First-principles data

r2SCAN+rVV10 with HSE06 band edges run on 1L GeSe in contact with Al (110) (remark: the sheet didn't stay whole; this method failed a lab check: a barrier's change between two contacts, against spectra) finished: n-type Schottky barrier = 0.797 eV, p-type Schottky barrier = 1.074 eV